r2SCAN gives 8H-ZnS ((0001) biaxial strain, ε∥ = +1.6%, ε⊥ = 0) a mean distance to the nearest neighbour of 2.350 Å, a shortest distance from Zn to its first shell of neighbours of 2.349 Å and a longest distance from Zn to its first shell of neighbours of 2.362 Å.